* zirconium diselenide (ZrSe2) in P-3m1, Cd_i center: a hydrogen-like model (on r2SCAN+rVV10's band mass) (remark: a hydrogen-like estimate) donor energy level below the bottom of the conduction band 0.01 eV, depth ΔE of the deepest defect level from the closer of Ec and Ev 0.03 eV